Formula, Space group, Theory, E_form [eV per atom]
SnRb2Te5, I4/mcm, r²SCAN+rVV10, -0.66